HSE06 gives the indium bismuth antimonide In2BiSb [P-4m2] a computed band gap of 0.00 eV.
r2SCAN predicts that the Mg-Ag-Ga compound Mg5Ag6Ga [Immm] has a mean Bader basin volume (Mg) of 6.2 Å³, a mean Bader basin volume (Ag) of 27.3 Å³ and a mean Bader basin volume (Ga) of 17.1 Å³.
HSE06 gives M'-yttrium tantalate an electronic permittivity of 4.08, a refractive index of 2.02, a birefringence of 0.084, a reflectance below the gap of 0.114 and an electronic polarisability of 8.90 Å³ per formula unit.
r2SCAN gives the silver bismuth molybdenum oxide AgBiMo2O8 [I-4] a bulk modulus of 89 GPa.
r2SCAN+rVV10 gives Sc3AsS2 [C2/m] a density of states within about 0.4 eV of the Fermi level of 0.438 states/eV per atom.
r2SCAN+U gives Mn2O3(OH) [Pmc21] an energy above hull of 6 meV/atom and a density of 4.45 g/cm³.
r2SCAN+rVV10 predicts that amorphous Si54N46 at 2.782 g/cm³ (remark: a learned potential made the glass; this method failed its lab check; its conductivities tend to be low) has a Allen-Feldman thermal conductivity (600 K) of 1.38 W/(m K).
HSE06 with spin-orbit coupling gives CsPb2Po(CO3)F [R3m] a band gap with spin-orbit coupling in HSE06 of 1.10 eV, a spin splitting at the valence edge in HSE06 of 788 meV, a spin splitting at the conduction edge in HSE06 of 744 meV, a valley splitting of the valence edge in HSE06 of 788 meV and an excess of the least direct gap over the band gap with spin-orbit coupling in HSE06 of 0.10 eV.
PBEsol gives the strontium silver telluride SrAg2Te2 [P-3m1] (remark: doubtful: the cell is unstable against strain in DFT) an elastic constant C11 of 69.92 GPa, an elastic constant C12 of 39.49 GPa, an elastic constant C13 of 34.61 GPa, an elastic constant C33 of 68.33 GPa and an elastic constant C44 of -17.40 GPa.
r2SCAN gives Ti4NbAu3 [P4/mmm] a nearest neighbours (Ti–Nb) of 2.78 Å and a nearest neighbours (Ti–Au) of 2.80 Å.
r2SCAN predicts that the (111) surface of La3CS2 [Fddd] (terminated by LaS over S) has a work function of 3.16 eV.
r2SCAN gives the lithium zirconium antimonide Li11ZrSb5 [Cm] a bulk modulus of 31 GPa.
r2SCAN+rVV10 gives C15H18N2O [P-1] an energy above hull of 150 meV/atom, a cohesive energy of 4.84 eV/atom and a density of 1.31 g/cm³.
r2SCAN predicts that the lanthanum titanium arsenide LaTiAs2 [R-3m] has a plasma frequency of 2.43 eV, a rms Fermi velocity of 3.46 ×10⁵ m/s, a resistivity times mean free path of 30.3 ×10⁻¹⁶ Ω m², a lowest plasma frequency of 2.38 eV, a highest plasma frequency of 2.46 eV and a resistivity times mean free path along best axis of 29.3 ×10⁻¹⁶ Ω m².
r2SCAN + spin-orbit coupling gives holes in Cs2PoBr6 [Fm-3m] a highest power factor over relaxation time (300 K) of 16 ×10¹⁰ W/(m K² s), a highest power factor over relaxation time (600 K) of 20 ×10¹⁰ W/(m K² s) and a highest power factor over relaxation time (900 K) of 22 ×10¹⁰ W/(m K² s).
rev-vdW-DF2 predicts that silicon diselenide (SiSe2) [P6322] has a lowest optical phonon at the zone centre (negative if imaginary) of -141.8 cm⁻¹.
GW (G0W0@r2SCAN) predicts that InGa3NP2As [Pmm2] (+3% biaxial strain in the (001) plane) has a computed smallest direct gap of 0.730 eV.
r2SCAN+rVV10 predicts that (H3O)HSO4 [P21/c] has an electron density of states mass of 0.54 m_e, an effective density of conduction states at 300 K of 9.9e+18 per cm³, a distance to the next conduction band of 2.18 eV, a hole mass of 16 m_e, a hole density of states mass of 16 m_e and an effective density of valence states at 300 K of 1.6e+21 per cm³.
r2SCAN+rVV10 gives La6BiSe5 [C2/m] a shear modulus of 35.6 GPa, a Young's modulus of 91.5 GPa, a Poisson ratio of 0.28, a density of 6.75 g/cm³, a hydrostatic bulk modulus of 70.7 GPa and a universal anisotropy index of 2.7.
r2SCAN+rVV10 gives Rb4KTl3Cl8 [R-3m] a bulk over shear modulus of 2.57, a longitudinal sound speed of 2.84 km/s, a transverse sound speed of 1.44 km/s, a mean sound speed of 1.61 km/s, a Debye temperature of 149 K and a minimum lattice thermal conductivity of 0.31 W/(m K).
HSE06 gives tetragonal scheelite bismuth orthovanadate a computed least direct gap of 3.37 eV and a computed band gap with spin-orbit coupling of 3.10 eV.
r2SCAN+U+rVV10 gives the manganese indium bromide MnIn3Br5 [I4/mcm] a mean electron effective mass of 0.79 electron masses.
HSE06 predicts that the rubidium sodium manganese bromide Rb3NaMn2Br9 [P-3m1] has a sizes of the largest moments within atomic spheres (Mn) of 4.30 μB.
r2SCAN+rVV10 predicts that the potassium indium telluride K2InTe2 [Cmc21] has an interband ε2 (3 eV) of 4.0 and an interband ε2 (5 eV) of 6.4.